compound  space group  system  method  result
Fe$_5$ZrSi$_3$  P6$_3$/m, No. 176  double counting: fixed, bands: pbesol, kelvin: 600  PBEsol+DMFT at 600 K with a fixed double counting  magnetic ions' share of the states at the poorer edge of the gap by DMFT, taken as 0 if there is no gap or a wide band sets it 0.00 %
ZnCuAs  P6$_3$mc, No. 186  -  r2SCAN meta-GGA  elastic constant (C11) 165 GPa; elastic constant (C12) 84.7 GPa; elastic constant (C13) 40.5 GPa; elastic constant (C33) 106 GPa; elastic constant (C44) 20.0 GPa